Simulation summary

orthorhombic InGa$_{4}$AlP$_{6}$ in Pmm2 by PET-MAD-S 1.6 (machine-learned potential) -> unit cell volume 253.4 Å³, number of atoms in the cell 12, volume per atom 21.12 Å³
cubic CsBiCl$_{6}$ in F$\bar{4}$3m by HSEsol -> unit cell volume (32 atoms) 1144 Å³, volume per atom 35.75 Å³
SrPb in P21/m by PBEsol -> unit cell volume 142.2 Å³, number of formula units Z 2
TaTiGeSi3 in C2 by PET-OMat-S (machine-learned potential) -> unit cell volume (12 atoms) 178.7 Å³
orthorhombic CsH$_{2}$AsO$_{4}$ by r2SCAN+rVV10 -> unit cell volume 991.4 Å³, number of formula units Z 8, volume per atom 15.49 Å³
cubic RhIr$_{7}$ in Fm$\bar{3}$m by LDA -> unit cell volume 437.9 Å³, number of formula units Z 4
HgZr4N3 in R3m by r2SCAN -> unit cell volume (hexagonal axes, Z = 3) 350.6 Å³, volume per atom 14.61 Å³
tetragonal UNiBi$_{2}$ in P4/nmm by PET-OMat-S (machine-learned potential) (remark: not the ground state) -> unit cell volume (Z = 2) 190.4 Å³
Ta in Im-3m by MS-PBEl -> unit cell volume 35.52 Å³, number of atoms in the cell 2
trigonal IrNiCoCu in P3m1 by SevenNet-l3i5 (machine-learned potential) -> unit cell volume (4 atoms) 49.04 Å³, volume per atom 12.26 Å³
orthorhombic Al$_{3}$AsSb$_{2}$ in Imm2 by revPBE+D3(BJ) -> unit cell volume (Z = 2) 317.3 Å³
tetragonal Cr$_{3}$MnGa$_{2}$ in P4mm by HSE03 -> unit cell volume 71.86 Å³, number of formula units Z 1
baddeleyite-type HfO$_{2}$ by SevenNet-l3i5 (machine-learned potential) -> unit cell volume (Z = 4) 140.3 Å³, volume per atom 11.69 Å³
defect pyrochlore TlNbO$_{3}$ by PBEsol -> unit cell volume (Z = 16) 1201 Å³
hexagonal ErZn$_{5}$ in P6$_{3}$/mmc by r2SCAN -> unit cell volume 589.0 Å³, number of formula units Z 6
Ba3MoOSe4 in Pnma by r2SCAN -> unit cell volume (36 atoms) 1065 Å³